Calculated properties

At the DFT code (PBE-D3) level, GeMe3(NiPr2), 120 °C shows an ETS on oxide of -0.02 eV and an energy of reaction on the oxide of -0.73 eV. According to PySCF (B3LYP, small basis), SiMe(C(F)(F)C(F)(F)F)F(NMe2), 100 °C has an ETS on oxide of 0.36 eV, an energy of reaction on the oxide of -0.54 eV and a base-10 logarithm of the selectivity for oxide of 8.79.